Computed values

TiCu2Al in Fm-3m was studied in PBEsol, where its unit cell volume (Z = 4) equals 211.8 Å³.